Computed values

formula  space group  system  functional  result
ZrMnRh2  P4/mmm  -  PBEsol+DMFT  largest long-lived d-shell local moment in the paramagnetic state 3.778 μ_B; max. instantaneous d moment 3.902 μ_B
AgNi2InSb  P3m1  -  PBEsol+DMFT  largest long-lived d-shell local moment in the paramagnetic state 0.042 μ_B; max. instantaneous d moment 0.951 μ_B; quasiparticle mass enhancement 1.234
Hf4NbMoSe6Te6  P1  -  PBEsol+DMFT  largest long-lived d-shell local moment in the paramagnetic state 0.855 μ_B; max. instantaneous d moment 1.951 μ_B
LaBiFe2O6  R32  -  PBEsol+DMFT  largest long-lived d-shell local moment in the paramagnetic state 4.654 μ_B; max. instantaneous d moment 4.685 μ_B
Sc2Co3Ir3B4  P6/mmm  -  PBEsol+DMFT  largest long-lived d-shell local moment in the paramagnetic state 0.272 μ_B; max. instantaneous d moment 1.427 μ_B; quasiparticle mass enhancement 1.314
L12 Fe3Ga  Pm-3m  -  PBEsol+DMFT  largest long-lived d-shell local moment in the paramagnetic state 1.764 μ_B; max. instantaneous d moment 2.317 μ_B
TiIrGe  P-6m2  -  PBEsol+DMFT  largest long-lived d-shell local moment in the paramagnetic state 0.176 μ_B; max. instantaneous d moment 1.616 μ_B; quasiparticle mass enhancement 1.165
Na2CuSnCl6  R3  at 1 GPa  PBEsol+DMFT  largest long-lived d-shell local moment in the paramagnetic state 0.004 μ_B; max. instantaneous d moment 0.202 μ_B; quasiparticle mass enhancement 1.000